DFT results

Crystal  Symmetry  System  Functional  Remark  Result
Pd2Si  Pnma  -  r²SCAN  -  CIE L* 79; redness (a*) -2; color parameter b* 3; colour coordinate C* (CIELAB) 4
sapphire (Al2O3)  -  Cu_{i}–La_{Al} complex  HSE  La_Al–Cu_i(+4) may not be converged  E_bind for Fermi level at the valence band maximum (energy cost of separating the pair) -0.73 eV
Cr8MgCu3Se16  R3m  -  r²SCAN  -  11 component of the elastic stiffness tensor in Voigt notation 114 GPa; 12 component of the elastic stiffness tensor in Voigt notation 59.7 GPa; 13 component of the elastic stiffness tensor in Voigt notation 57.8 GPa; 33 component of the elastic stiffness tensor in Voigt notation 117 GPa; 44 component of the elastic stiffness tensor in Voigt notation 26.0 GPa; 14 component of the elastic stiffness tensor in Voigt notation -1.7 GPa
GdTlSe4  P4/nbm  -  r2SCAN+rVV10  -  nearest-neighbour spacing d(Se–Se) 2.39 angstrom; NN Gd–Se separation 2.99 angstrom; NN Tl–Se separation 3.40 angstrom
Ag2Pd6BP  R-3  -  r²SCAN  -  E_form -0.3 eV per atom
HfCo2Bi  P63/mmc  -  r2SCAN+rVV10  -  largest site-resolved magnetic moment 1.44 μ_B; magnetic polarization J 0.45 T; magnitude of the spin polarisation P at the Fermi energy 48 %; lowest energy among non-FM spin configurations, referenced to FM 63 meV per magnetic atom
Sn2P2Se6  P2_1/c  at T = 300 K  r2SCAN+rVV10  -  phononic part of the thermal conductivity 0.48 W/(m K); lattice thermal conductivity without isotope scattering 0.48 W/(m K); polycrystalline lattice thermal conductivity (100 nm grain size) 0.42 W/(m K); phonon thermal diffusivity 0.32 mm²/s; CV 1.48 MJ/(m³ K); heat-capacity-weighted anharmonic linewidth-to-frequency ratio in percent 6.2
WBr2Cl2  C2/m  -  r2SCAN+U+rVV10  -  E_form -0.8 eV per atom
ScZrMnCo3  R3m  -  r²SCAN  -  rigidity modulus 53.0 GPa; Young's modulus (Y) 140 GPa; Poisson's ratio σ 0.32; mass density 7.15 g/cc; bulk modulus B 131 GPa; universal anisotropy index A^U 1.2
Ti6O  Cmmm  -  r²SCAN  -  unscreened Drude plasma energy 3.13 eV; minimum unscreened plasma energy over polarizations 1.86 eV; lowest plasmon frequency 14.67 eV; total solar absorptance of an opaque surface 41 %; daylight transmission at 10 nm thickness 16 %; spectral width of the hyperbolic regime 0.00 eV
Ta  Im-3m  (110) slab, outermost layer Ta, subsurface Ta  r²SCAN  -  mean tensile surface stress (τ11 + τ22)/2 3.0 N/m
SrS3  P-42_1m  -  r2SCAN+D3(BJ)  -  average electron effective mass 0.63 m_e
BeZnSe2  Cm  holes in the valence band  HSE06+SOC  -  max. power factor/τ (T = 300 K) 6.8 ×10¹⁰ W/(m K² s); max. power factor/τ (T = 600 K) 24 ×10¹⁰ W/(m K² s); max. power factor/τ (T = 900 K) 45 ×10¹⁰ W/(m K² s)
V3Te  Pm-3n  (211) slab  r²SCAN  -  specific surface energy 1.8 J m-2
AgKO2  C2/c  -  r2SCAN+D3(BJ)  without LO-TO splitting  highest Γ-point phonon frequency 599 cm^-1
Sr3LaMg4  P4/mmm  -  r²SCAN  -  DOS at the Fermi level 0.85 per eV per atom
Ga3Co2Zr  P6/mmm  -  r²SCAN  The state that began with all its spins parallel has lost its moments, and lies 9.2 meV per spin above this order in r2SCAN, which is far less than parallel spins do in the model. So its spins don't follow the model, and none of these values can be relied on  Néel temperature 68 K; MFA critical temperature Tc 115 K; magnon energy bandwidth 216 meV
InP/Al0.5625In0.4375As heterojunction, coherently strained to (110)-oriented Al0.5625In0.4375As  -  -  HSE06+SOC  -  conduction-band edge of Al0.5625In0.4375As above that of InP 0.299 eV; valence-band edge of InP above that of Al0.5625In0.4375As -0.122 eV; computed bandgap of InP 1.408 eV; computed bandgap of Al0.5625In0.4375As 1.584 eV
LaPtGeO  P4/nmm  -  r²SCAN  -  Fermi-level density of states g(EF) in the presence of SOC 0.29 per eV per atom
Cs2Rb2ZnAs2  R-3m  at 300 K  r2SCAN+rVV10  -  cubic-to-harmonic force ratio in percent at classical thermal displacements 28; % of heat-carrying phonon scattering from 4ph processes 14; tunnelling contribution as a percentage of thermal conductivity 11
Ru2UGd  P4/mmm  -  r²SCAN  -  number of 5f electrons per uranium atom in filled states 2.9; band center ε_5f − EF of occupied U states -1.31 eV; number of 4d electrons per ruthenium atom in filled states 7.2; band center ε_4d − EF of occupied Ru states -2.48 eV
Ga2Cu2Se3S  C2  Pm_{Cu} defect, optimal growth conditions for forming the defect  r2SCAN with HSE06 band edges  further charges may be stable  energy of defect formation with the Fermi level at the gap centre 2.76 eV
CrThO10I2  P2_12_12_1  -  r²SCAN  -  Cr-site Vzz 0.85 ×10²¹ V/m²; EFG asymmetry parameter η at the Cr site 0.81; modulus of the chromium nuclear quadrupole coupling e²Qq/h 3.07 MHz; highest Cr NQR frequency 1.70 MHz; Th-site Vzz 23.1 ×10²¹ V/m²; EFG asymmetry parameter η at the Th site 0.55
Pt3Sr2O8  R-3m  -  r²SCAN  -  E_form -1.5 eV per atom
Fe2Rb4O5  C2/c  -  r2SCAN+U  -  ∂Eg/∂p 46.4 meV/GPa; computed V(dE_g/dV) -1.82 eV; computed volume deformation potential of the minimum direct band gap -1.77 eV; d ln M/d ln V 0.07; bulk modulus B 39.2 GPa
Bi2Se2Te  R3m  nanosheet, 3 layers thick  rVV10  -  cleavage energy Ecl 0.5 J m-2
Cu8Ge  I4/mmm  -  PET-MAD-S 1.6 (machine-learned potential)  without LO-TO splitting  highest Γ-point phonon frequency 211 cm^-1
TaTeSe  Cm  -  r2SCAN+D4  -  computed VBM–CBM gap 0.0 eV
SnAl2O5  Cmcm  -  r²SCAN  -  11 component of the elastic stiffness tensor in Voigt notation 299 GPa; 12 component of the elastic stiffness tensor in Voigt notation 131 GPa; 13 component of the elastic stiffness tensor in Voigt notation 153 GPa; 22 component of the elastic stiffness tensor in Voigt notation 334 GPa; 23 component of the elastic stiffness tensor in Voigt notation 111 GPa; 33 component of the elastic stiffness tensor in Voigt notation 265 GPa
Li2PuSn3Se6  C2/m  -  r2SCAN+rVV10  -  net spin moment 0.0 μB per atom
P41212 SiO2(001) on Pca21 ZrO2(110), fit 2  -  -  r2SCAN+rVV10  -  shortest distance across the interface 1.61 angstrom
NbAlO4  Cmmm  -  GGA-PBEsol  -  volume 10 Å³ per atom